DFT results

Within r²SCAN, an excess electron self-trapped as a small polaron in tetragonal Be2SnSiAs4 [I-4] (remark: no self-trapped carrier was found) is found to have an energy gain of the trapped state over the delocalized state of 0.00 eV. Within r2SCAN+rVV10, a self-trapped electron in HgCd3Cl8 [R-3m] is found to have an energy gain of the trapped state over the delocalized state of 0.49 eV, an energy level below the conduction band minimum of 1.62 eV and a lattice deformation energy of 1.13 eV.